Simulation summary

crystal  symmetry  functional  result
Mg2HgZn3O6  P3m1  DFT-LDA  unit cell volume 146.2 Å³; number of atoms in the cell 12
Sr2W3O10  C2/m  r2SCAN+U  volume of the unit cell 774.6 Å³; number of formula units Z 4
BaSrBi2S5  Cm  PET-OMAD-S (machine-learned potential)  unit cell volume 516.8 Å³; number of atoms in the cell 18
Cr2SiBi  C2/m  r2SCAN+rVV10  cell volume V (160 atoms) 2850 Å³
CoNi3Al4  Im-3m  GGA-PBEsol  unit cell volume (Z = 2) 186.2 Å³; volume per atom 11.63 Å³
PrRhTl4Pb  P4/mmm  r2SCAN+rVV10  conventional cell volume (Z = 1) 179.3 Å³
Na2Co(CO3)2  R-3  r2SCAN+U  conventional cell volume (hexagonal axes, Z = 3) 343.5 Å³; volume per atom 10.41 Å³
HfCuZn  Immm  r²SCAN  cell volume (12 atoms) 187.7 Å³; volume per atom 15.64 Å³
GaH2(BH4)  Cmcm  r2SCAN+D4  unit-cell volume (32 atoms) 373.8 Å³
BAl3P2As2  Pmm2  GFN1-xTB (tight binding)  unit cell volume 152.7 Å³; number of formula units Z 1
Ca3SiN3  R-3  GGA-PBEsol  cell volume (hexagonal axes, 42 atoms) 637.5 Å³; volume per atom 15.18 Å³
Ru2CoAl4  R-3m  r2SCAN+rVV10  conventional cell volume (hexagonal axes, Z = 3) 295.0 Å³
Bi2ZnTiO6  R3  r²SCAN  volume of the conventional unit cell (hexagonal axes, Z = 3) 383.1 Å³
CdHgSeTe  P3m1  r²SCAN  cell volume 129.4 Å³; number of formula units Z 1
Ba3SrSn2Te6  Cm  GGA-PBEsol  unit cell volume 897.8 Å³; number of atoms in the cell 24; volume per atom 37.41 Å³
ullmannite-type BiIrSe  -  r2SCAN+rVV10  unit cell volume (Z = 4) 252.4 Å³